Calculated properties

crystal	symmetry	method	electrons per atom (filled shells, La 5d)	band centre from the Fermi level (filled shells, La 5d) [eV]	electrons per atom (filled shells, La 4f)	band centre from the Fermi level (filled shells, La 4f) [eV]	electrons per atom (filled shells, Pd 4d)	band centre from the Fermi level (filled shells, Pd 4d) [eV]
Ca3LaPd8	R3m	r2SCAN	2.2	-2.79	0.2	-2.39	9.4	-2.88